Computed values

We ran r2SCAN on In2 Mn1 Sc6 (No. 189) and found that its unit cell volume is 206.5 Å³ and its number of atoms in the cell is 9.
We ran rev-vdW-DF2 on Mg2Rh6C (Fm-3m) and found that its volume of the conventional unit cell is 497.6 Å³ and its number of formula units Z is 4.
We ran r2SCAN on Al1 Li7 O10 P2 (No. 4) and found that its unit cell volume is 393.2 Å³ and its number of atoms in the cell is 40.
When Al1 B1 Ga1 In1 P4 (No. 6) is calculated with LDA, the cell volume V is 147.5 Å³ and the number of formula units Z is 1.
We ran revPBE on Al1 I3 (No. 14) (remark: it relaxed far from the starting structure) and found that its volume of the unit cell (Z = 4) is 1399 Å³.
When CaSn2Se3 (P-3m1) is calculated with PBEsol, the unit cell volume (6 atoms) is 158.4 Å³.
We ran optPBE-vdW on Co3Sn2 (P4/mmm) and found that its unit cell volume (Z = 2) is 149.3 Å³.
We ran PET-OMat-S (machine-learned potential) on Mg1 Se2 Zn1 (No. 31) and found that its unit cell volume is 202.2 Å³ and its number of formula units Z is 2.